Simulation summary

compound	symmetry	method	remark	result
Co₃Fe₂Mn	No. 123	r²SCAN	-	maximum magnetic moment on an individual atom 3.34 μB; volume magnetization μ_0M 2.37 T; spin polarization ratio at the Fermi energy (absolute value) 80 %; ferromagnetic stabilization energy relative to the lowest competing magnetic order 183 meV per magnetic atom
ErScIn	P63/mmc	r²SCAN	4f moments left out	maximum magnetic moment on an individual atom 0.26 μB; volume magnetization μ_0M 0.12 T; spin polarization ratio at the Fermi energy (absolute value) 63 %; ferromagnetic stabilization energy relative to the lowest competing magnetic order 8 meV per magnetic atom
ZnCo₃C	No. 221	r²SCAN	-	maximum magnetic moment on an individual atom 1.19 μB; volume magnetization μ_0M 0.00 T; ferromagnetic stabilization energy relative to the lowest competing magnetic order -32 meV per magnetic atom
V6O11	P-1	r²SCAN	-	maximum magnetic moment on an individual atom 1.26 μB; volume magnetization μ_0M 0.55 T; spin polarization ratio at the Fermi energy (absolute value) 100 %; ferromagnetic stabilization energy relative to the lowest competing magnetic order 13 meV per magnetic atom
Au₃AgPd₄Ni₂	No. 99	r2SCAN+rVV10	the magnetic order is undecided	maximum magnetic moment on an individual atom 0.90 μB; volume magnetization μ_0M 0.16 T; spin polarization ratio at the Fermi energy (absolute value) 33 %; ferromagnetic stabilization energy relative to the lowest competing magnetic order 1 meV per magnetic atom
Th2Mn2In	Cmmm	r²SCAN	-	maximum magnetic moment on an individual atom 3.61 μB; volume magnetization μ_0M 0.61 T; spin polarization ratio at the Fermi energy (absolute value) 19 %; ferromagnetic stabilization energy relative to the lowest competing magnetic order 24 meV per magnetic atom
MoGa₇Si₈O₂₈	No. 1	r²SCAN	-	maximum magnetic moment on an individual atom 1.62 μB; volume magnetization μ_0M 0.00 T; ferromagnetic stabilization energy relative to the lowest competing magnetic order -1 meV per magnetic atom
Ni₂Co₃Fe₅	No. 10	r²SCAN	-	maximum magnetic moment on an individual atom 3.10 μB; volume magnetization μ_0M 2.25 T; spin polarization ratio at the Fermi energy (absolute value) 40 %; ferromagnetic stabilization energy relative to the lowest competing magnetic order 41 meV per magnetic atom